{"compound": "Ba2IrNiO6", "space_group": "No. 225", "method": "SCAN", "remark": "other calculations of this phase find no net moment", "net magnetic moment [μB/formula unit]": 5.0}
{"compound": "CsMg6Ti11Cd3ZnB30", "space_group": "P3m1", "method": "r²SCAN", "net magnetic moment [μB/formula unit]": 0.00}